formula	space group	case	method	relative volume change [%]
tetragonal HfZrTi2Pd4Cu4Ga4	No. 121	under an applied pressure of 5 GPa	r²SCAN	-2.911
InGaN2	P3m1	at 6 GPa	r²SCAN	-3.444
tetragonal SrCuO2	-	under an applied pressure of 4 GPa	r²SCAN	-3.120